With r2SCAN, we obtain for Ba2Fe3PdAs4 in Ibam, no. 72 a formation energy from the elements of -0.7 eV per atom.